Calculated properties

Within DFT (PBEsol), the (0 0 1) facet of CaMgF4 (C2/c, No. 15) (7.8 Å thick) is found to have a VBM depth below vacuum of 7.53 eV. BaAcAgS3 (Cmcm, No. 63) was studied in hybrid DFT (HSE06), where its computed band gap E_g equals 2.87 eV. Within r²SCAN+rVV10 with HSE06 band edges, I-42d AgAlS2(101) on Pnma CsPbBr3(010) is found to have a valence-band edge of AgAlS2 above that of CsPbBr3 of -0.293 eV and a conduction-band edge of AgAlS2 above that of CsPbBr3 of 1.23 eV. LaSeS (P2_1/c, No. 14) was studied in DFT (r2SCAN), where its energy above hull (E_hull) equals 0.0 meV per atom, its atomization energy per atom equals 5.24 eV per atom and its theoretical density equals 5.62 g/cm3. The (0001) facet of La6Ir2Pt (P-31m, No. 162) was studied in DFT (r2SCAN), where its specific surface energy equals 0.69 J/m2. Within r²SCAN+rVV10, C8H17ClF2N3O2P (P-1, No. 2) is found to have a hole effective mass along a direction 19° from [10−1] of 19 m0. Within r²SCAN+rVV10, Cs2KDyCl6 (Fm-3m, No. 225) is found to have a formation energy from the elements of -2.54 eV per atom. FePb2 (P4_2/mnm, No. 136) was studied in DFT (r2SCAN) (remark: not the ground state), where its cell volume per atom equals 26.6 A^3/atom. Within DFT (PBEsol), Ag12Al5In (P-62m, No. 189) is found to have a cell volume per atom of 16.5 A^3/atom. Am2Zr2O7 pyrochlore was studied in hybrid DFT (HSE06), where its computed direct band gap equals 2.95 eV. An indium substitutional on tin (site 1 of 2) in MoReSn2S8 (P1, No. 1) (1/6 substitution) was studied in r²SCAN+rVV10, where its cell parameter a equals 3.330 angstrom, its lattice parameter b equals 6.201 angstrom, its c equals 12.35 angstrom, its average distance from the impurity site to the 6 nearest atoms equals 2.647 angstrom and its change in average atomic volume equals -0.085 %. MgPd2Cu (I4/mmm, No. 139) was studied in DFT (r2SCAN), where its average interband ε₂ between 800 and 2500 nm equals 34. Zn4SeS3 (R3m, No. 160) was studied in hybrid DFT (HSE06), where its optical dielectric constant equals 5.36, its index of refraction equals 2.32, its n_max − n_min equals 0.006, its electronic zero-frequency reflectivity R(0) equals 0.158 and its α_e equals 23.0 Å³ per formula unit. Lu4As3Se (Cmmm, No. 65) was studied in DFT (PBEsol), where its compression modulus equals 88 GPa. Within DFT-LDA, ordered AlP0.8Sb0.2 (Imm2, No. 44) is found to have an electron effective mass of 0.31 m0. Within r²SCAN+rVV10, Al0.53Y0.47O0.766N0.49 glass (remark: a learned potential made the glass; this method failed its lab check; its conductivities tend to be low) is found to have a diffuson thermal conductivity (Allen-Feldman) at 300 K of 0.910 W/m·K and a thermal diffusivity at 300 K of 0.403 mm²/s.